According to r2SCAN meta-GGA, hexagonal NaRaP in P-62m has a relative energy of the half-Heusler phase of 56 meV/atom.